Formula & Space group & System & Functional & Result \\
\hline
hexagonal strontium aluminate & P63 & fluorine atom occupying an oxygen lattice site, site 6c at 0.09 0.37 0.51, in the growth that favours it most & r²SCAN with HSE06 band edges & E_form (E_F at midgap) -0.04 eV \\
hexagonal AlO2Pt & P63/mmc & - & r²SCAN & N(E_F) with SOC 0.11 per eV per atom; binding energy per atom relative to free atoms (SOC included) 5.80 eV per atom \\